1. Ca3WO6 [R-3], C on O's site, site 18f at 0.03 0.19 0.4, in the growth that favours it most: r2SCAN with HSE06 band edges (remark: further charges may be stable) E$_f$(q = +4, E$_F$ = E$_{VBM}$) -6.00 eV, E$_f$(q = +3, E$_F$ = E$_{VBM}$) -3.06 eV, E$_f$(q = +2, E$_F$ = E$_{VBM}$) -1.46 eV, E$_f$(q = +1, E$_F$ = E$_{VBM}$) 1.32 eV, E$_f$(q = 0, E$_F$ = E$_{VBM}$) 4.74 eV, E$_f$(q = -1, E$_F$ = E$_{VBM}$) 8.13 eV